Simulation summary

GGA-PBEsol run on K₂AgFeF₆ (Fm3̄m) finished: conventional cell volume (Z = 4) = 628.3 Å³
vdW-DF2 run on L12 Fe₃Pt (Pm3̄m) finished: unit cell volume (Z = 1) = 56.36 Å³
PET-OMat-S (machine-learned potential) run on NiAuIn₂ (P3̄m1) finished: unit cell volume (Z = 1) = 81.71 Å³
r2SCAN+U run on Na3CrSiO4(CO3) (P21/m) finished: unit cell volume = 297.2 Å³, number of atoms in the cell = 26
r²SCAN run on ScNiZn₅ (P4/mmm) finished: conventional cell volume = 108.4 Å³, number of atoms in the cell = 7
GGA-PBEsol run on RhB (P6̄m2) finished: unit cell volume = 20.44 Å³, number of atoms in the cell = 2, volume per atom = 10.22 Å³
r²SCAN run on scheelite-type NaYMo₂O₈ (I4̄) finished: unit-cell volume = 302.2 Å³, number of atoms in the cell = 24
SevenNet-0 (machine-learned potential) run on CoPTe (Pbca) finished: cell volume V = 400.8 Å³, number of formula units Z = 8
rev-vdW-DF2 run on Mg₂Cu₆C (Fm3̄m) finished: unit-cell volume (36 atoms) = 463.8 Å³
LDA run on AlInSb₂ (Ima2) finished: unit-cell volume = 980.3 Å³, number of formula units Z = 8
r2SCAN+rVV10 run on Tl₃BiCl₆ (P4₂/m) finished: cell volume (20 atoms) = 580.4 Å³
GGA-PBEsol run on GaAl₁₁ (Amm2) finished: volume of the unit cell = 393.6 Å³, number of formula units Z = 2
vdW-DF3-opt2 run on Al₄As₃Sb (P4̄m2) finished: cell volume V = 197.7 Å³, number of formula units Z = 1
GGA-PBEsol run on AuHg₂InS₄ (Pmn2₁) finished: volume of the unit cell (16 atoms) = 391.6 Å³
optB88-vdW run on CH₄ (I4̄3m) finished: unit cell volume (Z = 2) = 91.03 Å³
r²SCAN run on RuCuAl (Imma) finished: cell volume = 154.9 Å³, number of formula units Z = 4
MACE-MPA-0 (machine-learned potential) run on Mg₂Y₆Ga₃Si (I4mm) finished: cell volume V (24 atoms) = 581.0 Å³, volume per atom = 24.21 Å³
GGA-PBEsol run on SnSi₂Ge (Cm) finished: unit-cell volume = 383.0 Å³, number of atoms in the cell = 16
r²SCAN run on CaMg₃₀AlO₃₂ (P4/mmm) finished: volume of the unit cell = 609.3 Å³, number of formula units Z = 1, volume per atom = 9.520 Å³
r2SCAN+rVV10 run on Li₂SrI₄ (Cmmm) finished: conventional cell volume = 481.0 Å³, number of formula units Z = 2
HSE run on NaLiSnTeO₆ (R3) finished: unit-cell volume (hexagonal axes, Z = 3) = 379.0 Å³, volume per atom = 12.63 Å³
r²SCAN run on LuSc₄N₅ (R3̄m) finished: conventional cell volume (hexagonal axes, Z = 3) = 352.5 Å³
r²SCAN run on Ti₃TaC₄ (Cmmm) finished: unit-cell volume = 166.2 Å³, number of atoms in the cell = 16
MACE-MPA-0 (machine-learned potential) run on Mg2Mn4S5Se (P3m1) finished: cell volume V = 281.7 Å³, number of formula units Z = 1, volume per atom = 23.47 Å³